First-principles data

tetragonal CsNaS (P4/nmm); the RPA on a reaction (on r2SCAN's orbitals); RPA-calculated energy change on liberating solid sulfur 4.01 eV per S atom